DFT results

We ran DD-RSH-CAM on interstitial Hf in ordered Hf0.5Zr0.5O2 in P-1 (remark: further charges may be stable) and found that its (+1/0) level relative to the valence band maximum is 5.41 eV and its (+1/0) level's depth below the conduction band minimum is 1.10 eV. We ran r²SCAN+rVV10 on C8H6ClN3O in P-1 and found that its stiffness coefficient c24 is 2.1 GPa, its stiffness coefficient c25 is -0.4 GPa, its stiffness coefficient c26 is 1.9 GPa, its stiffness coefficient c34 is -4.9 GPa, its stiffness coefficient c35 is -6.2 GPa and its stiffness coefficient c36 is -1.7 GPa. We ran HSE06 with spin–orbit coupling on Sc2SiS in R-3m and found that its undoped electrical conductivity over relaxation time at 300 K is 210 ×10¹⁸ per Ω m s, its undoped electrical conductivity over relaxation time at 600 K is 210 ×10¹⁸ per Ω m s and its undoped electrical conductivity over relaxation time at 900 K is 220 ×10¹⁸ per Ω m s. We ran r²SCAN on La2NiPd in Amm2 and found that its imaginary dielectric function ε2 (interband only) at 3 eV is 12 and its imaginary dielectric function ε2 (interband only) at 5 eV is 6.7.